Simulation summary

Compound  Space group  System  Functional  Thermopower at 600 K for a doping level of 1e+18 cm⁻³ [μV K⁻¹]  Thermopower at 600 K for a doping level of 1e+19 cm⁻³ [μV K⁻¹]  Thermopower at 600 K for a doping level of 1e+20 cm⁻³ [μV K⁻¹]  Thermopower at 600 K for a doping level of 1e+21 cm⁻³ [μV K⁻¹]
Li$_{10}$B$_{14}$O$_{25}$Cl$_2$  F23  free carriers (electrons)  r2SCAN+SOC  -631  -433  -237  -44